Calculations on Pt in Fm-3m with LAK yield a volume of the conventional unit cell (4 atoms) of 64.26 Å³ and a volume per atom of 16.06 Å³.
With GGA-PBE, we obtain for AgNaF₂ in P3m1 a unit cell volume (Z = 3) of 170.6 Å³.